Calculated properties

Calculations on ThSbN [P4/nmm, #129] with r2SCAN+rVV10, for the best-conducting or the mean polarisation yield an energy of the lowest plasmon for the best-conducting or the mean polarisation of 14.76 eV.
With r2SCAN, for the best-conducting or the mean polarisation, we obtain for HfSiS [P4/nmm, #129] an energy of the lowest plasmon for the best-conducting or the mean polarisation of 20.93 eV.